First-principles data

When CuHgSe2 (P-4m2, #115) is calculated with r2SCAN meta-GGA, the unit cell volume (Z = 1) is 97.32 Å³.
When Zn2Be3Si5N10 (P1, #1) is calculated with r2SCAN meta-GGA, the unit cell volume (20 atoms) is 182.2 Å³.
When CoAu3 (Pm-3m, #221) is calculated with PET-OMat-S (machine-learned potential) (remark: not the ground state), the unit cell volume (4 atoms) is 66.16 Å³ and the volume per atom is 16.54 Å³.
When Ca5N2S2 (C2/m, #12) is calculated with HSE06 hybrid DFT, the unit cell volume (18 atoms) is 372.2 Å³ and the volume per atom is 20.68 Å³.
We ran DFT (PBEsol) on CSi7 (R3m, #160) and found that its unit cell volume (hexagonal axes) is 420.5 Å³ and its number of formula units Z is 3.
When PbGe4SiN8 (I-4, #82) is calculated with SCAN, the unit cell volume is 337.2 Å³ and the number of formula units Z is 2.
When La3Pb4 (Immm) is calculated with DFT (PBEsol), the unit cell volume (Z = 2) is 459.5 Å³ and the volume per atom is 32.82 Å³.
We ran r2SCAN meta-GGA on BaSc12Al6N9 (P-31m, #162) and found that its unit cell volume (28 atoms) is 463.1 Å³.
When SnCd3Hf4O12 (Im-3, #204) is calculated with MACE-MPA-0 (machine-learned potential), the unit cell volume (40 atoms) is 524.0 Å³.
When SrAg2GaSi (I4mm, #107) is calculated with HISS, the unit cell volume (10 atoms) is 212.0 Å³.
When BaReF6 (R-3m) is calculated with r2SCAN meta-GGA, the unit cell volume (hexagonal axes, 24 atoms) is 357.9 Å³ and the volume per atom is 14.91 Å³.
When CaBrCl (P2/m, #10) is calculated with DFT-LDA, the unit cell volume is 169.5 Å³, the number of atoms in the cell is 6 and the volume per atom is 28.25 Å³.